DFT results

formula  symmetry  system  functional  remark  result
trigonal UCu₂P₂  P-3m1, no. 164  biaxially strained by +2.25% in the (10-10) plane  DFT-PBEsol  -  cell length c 6.454 Å; density 8.548 g/cm^3; mean distance to the closest neighbouring atom 2.408 Å; smallest first-neighbour distance of copper 2.319 Å; longest center-to-vertex distance in the Cu coordination polyhedron 2.402 Å; out-of-plane strain normal to (10-10) -1.772 %
rhombohedral Al₇P₄As₂Sb  R3m, no. 160  -  DFT-r2SCAN  doubtful: two programs disagree under PBEsol  cell length c 68.44 Å
PtAu3  C2/m  -  DFT-r2SCAN  doubtful  cell length c 4.927 Å
rhombohedral ordered In₀.₂₅Al₀.₇₅P₀.₂₅Sb₀.₇₅  R3m, no. 160  -3% uniaxial strain parallel to [11-20]  DFT-HSE06  -  cell length c 42.40 Å; density 4.403 g/cm^3; mean distance to the closest neighbouring atom 2.559 Å; smallest first-neighbour distance of phosphorus 2.363 Å; longest center-to-vertex distance in the P coordination polyhedron 2.613 Å; average lateral strain 0.733 %
zircon-type ScVO₄  -  sulfur atom occupying an oxygen lattice site (S_O), 1 out of 24  DFT-HSE06  -  cell length c 6.161 Å; average distance from the dopant site to its nearest neighbor 2.044 Å; atomic volume change ΔΩ/Ω0 3.586 %
tetragonal CaAg₂Si₂  I4/mmm, no. 139  biaxially strained by -1.2% in the (100) plane  DFT-r2SCAN  -  cell length c 10.42 Å; density 5.527 g/cm^3; mean distance to the closest neighbouring atom 2.576 Å; smallest first-neighbour distance of silver 2.573 Å; longest center-to-vertex distance in the Ag coordination polyhedron 2.591 Å; out-of-plane strain normal to (100) 0.843 %